DFT results

Formula	Symmetry	Case	Theory	E(compound) − E(competing-phase mixture) in DFT-LDA [meV/atom]
C₁₄H₃F₄	#174	compare: mixture	LDA against the same mixture relaxed again	63